Cs3Li2Pb2Cl13 (space group C2)
functional: r²SCAN+rVV10
volume of the unit cell: 1135 Å³
number of atoms in the cell: 40

K$_{2}$Li(SCN)$_{3}$ (space group Pna2$_{1}$)
functional: r²SCAN
volume of the unit cell (48 atoms): 978.7 Å³

BaBi$_{2}$Co$_{2}$O$_{7}$ (space group C2)
functional: PBE+U
volume of the unit cell (24 atoms): 431.8 Å³

Ga4PAsSb2 (space group I-42m)
functional: PET-OMat-S+D3(BJ) (machine-learned potential)
volume of the unit cell: 400.9 Å³
number of formula units Z: 2